[r2SCAN+SOC] SbAlB2P4 [Pm]: unit cell volume = 133.7 Å³, number of formula units Z = 1
[SevenNet-l3i5 (machine-learned potential)] NiIn2 [Fm-3m, #225]: unit cell volume (Z = 4) = 243.5 Å³
[DFT (LDA)] PbSc2B2O7 [R32, #155]: unit cell volume (hexagonal axes, 36 atoms) = 582.1 Å³
[SevenNet-0 (machine-learned potential)] In2GaAlO6 [Cm, #8]: unit cell volume (20 atoms) = 234.6 Å³
[DFT-PBEsol] copper(I) fluoride [P63mc, #186]: unit cell volume (4 atoms) = 44.38 Å³
[r2SCAN+rVV10] SnGe3O6 [R3, #146]: unit cell volume (hexagonal axes) = 425.0 Å³, number of formula units Z = 3
[HSE12] Pt2PdMn3 [P3m1] (remark: not the ground state): unit cell volume = 96.92 Å³, number of formula units Z = 1, volume per atom = 16.15 Å³
[DFT-r2SCAN] Rb2GeTeO6 [R3]: unit cell volume (hexagonal axes) = 464.7 Å³, number of atoms in the cell = 30
[DFT-r2SCAN] ZrIrIn5 [P4/mmm]: unit cell volume = 152.9 Å³, number of atoms in the cell = 7
[PET-OMAD-S (machine-learned potential)] Sc2In2YN5 [R-3m, #166]: unit cell volume (hexagonal axes, 30 atoms) = 369.9 Å³, volume per atom = 12.33 Å³
[DFT-PBE] NaYSe2 [R-3m, #166]: unit cell volume (hexagonal axes, Z = 3) = 311.6 Å³
[PET-OMat-S (machine-learned potential)] KMn2F7 [Cmmm]: unit cell volume = 291.7 Å³, number of formula units Z = 2, volume per atom = 14.58 Å³
[r2SCAN+rVV10] BaAuScTe2Se [Cmcm]: unit cell volume = 674.4 Å³, number of atoms in the cell = 24
[DFT (LDA)] SrMgSe2 [R3m]: unit cell volume (hexagonal axes, 12 atoms) = 290.0 Å³
[DFT-HSE06] Li2CuN [C2/m, #12]: unit cell volume = 254.9 Å³, number of formula units Z = 6
[DFT (LDA)] CdCl2-type NiI2 [R-3m] (remark: not the ground state; doubtful): unit cell volume (hexagonal axes) = 227.1 Å³, number of atoms in the cell = 9, volume per atom = 25.23 Å³